At the r²SCAN+U and HSE06 level, Cs3Fe2F9 (P63/mmc) shows a highest LO frequency of the IR-active modes of 583 cm^-1.

According to r²SCAN, Ba2In2O5 (barium indium oxide) (No. 25) has a highest LO frequency of the IR-active modes of 713 cm^-1.

At the r²SCAN and r²SCAN+rVV10 level, HgIn4P4S (No. 160) shows a highest LO frequency of the IR-active modes of 342 cm^-1.

According to r²SCAN and HSE06, Sr2PtIrO6 (strontium platinum iridium oxide) (No. 12) has a highest LO frequency of the IR-active modes of 719 cm^-1.